{"formula": "monoclinic Ni-Ag-Cu compound NiAgCu2", "sg": "No. 11", "xc": "DFT-PBEsol", "cell volume V (Z = 2) [Å³]": 100.2}